Calculated properties

When NiBi2 (Pnma) is calculated with r²SCAN+rVV10, the width of the hyperbolic frequency range is 0.00 eV and the average interband contribution to Im(ε) in the 800–2500 nm range is 50.

When Li2MgI4 (C2/m) is calculated with MS2 (remark: doubtful: it includes the strain energy of another functional's geometry), the heat of formation is -1.3 eV per atom.

We ran r²SCAN+rVV10 on monoclinic InAsTe₃ (Cm) and found that its heat of formation is -0.2 eV per atom.

We ran r²SCAN+U on monoclinic MnGe₂F₆ (P2₁/c) and found that its distance to the convex hull is 44 meV per atom and its mass per unit volume is 3.50 g cm⁻³.

When trigonal Pb₅Ge₆C (P3m1) (at the lattice parameters of Sn₅Ge₆C) is calculated with r²SCAN, the reflectance at 589 nm is 43.50 %, the n(589 nm) is 3.683, the 589 nm extinction coefficient is 2.036, the n(193 nm) is 0.845 and the 193 nm extinction coefficient is 2.288.

When tetragonal Ta₂Ru₃Ge (P4/mmm) is calculated with r²SCAN, the partial DOS of Ta 5d states at EF per eV and Ta atom is 0.84, the partial DOS of Ru 4d states at EF per eV and Ru atom is 0.52, the partial DOS of Ge 4s states at EF per eV and Ge atom is 0.10 and the partial DOS of Ge 4p states at EF per eV and Ge atom is 0.073.

When hexagonal La₃MnAlSe₇ (P6₃) is calculated with r²SCAN+rVV10 (remark: without LO-TO splitting), the highest phonon wavenumber at q = 0 (without LO–TO splitting) is 393 cm⁻¹.

We ran r²SCAN on Ta7Mo (Pmmm) and found that its width of the hyperbolic frequency range is 0.00 eV and its average interband contribution to Im(ε) in the 800–2500 nm range is 35.

When rhombohedral CuSiAsSe (R3m) is calculated with HSE, the volume is 21 Å³/atom.

We ran r²SCAN on Cd3HgS3Se (P4/mmm) and found that its volume is 21 Å³/atom.

When tetragonal Cu₄Ag₃ (I4/mmm) is calculated with r²SCAN, the avg. Bader vol. (Cu) is 11.8 Å^3 and the avg. Bader vol. (Ag) is 16.8 Å^3.

We ran r²SCAN+rVV10 with HSE06 band edges on a Pt(110) contact on YScO₃(100) (remark: this method failed a lab check: a barrier's change between two metals on one substrate) and found that its n-SBH is 3.59 eV and its p-SBH is 2.71 eV.

When monoclinic Sr₂Pt₆GeAs (C2/m) is calculated with r²SCAN, the optical reflectivity R at 450 nm is 51 %, the optical reflectivity R at 550 nm is 53 %, the optical reflectivity R at 633 nm is 53 % and the optical reflectivity R at 650 nm is 53 %.

We ran r²SCAN+U on tetragonal Mg₆MnVO₈ (P4/mmm) and found that its first moment of the normalized magnesium partial phonon density of states is 333 cm⁻¹, its first moment of the normalized manganese partial phonon density of states is 221 cm⁻¹, its first moment of the normalized vanadium partial phonon density of states is 280 cm⁻¹ and its first moment of the normalized oxygen partial phonon density of states is 431 cm⁻¹.

When monoclinic NbVRu₂Sb₂ (Pm) is calculated with r²SCAN, the distance to the convex hull is 16 meV per atom, the cohesion energy is 5.21 eV per atom, the mass per unit volume is 8.67 g cm⁻³ and the energy of formation including the spin-orbit interaction is -0.411 eV per atom.

When rhombohedral Rb₄La₃YS₈ (R3̄m) is calculated with r²SCAN+rVV10, the heat of formation is -2.2 eV per atom.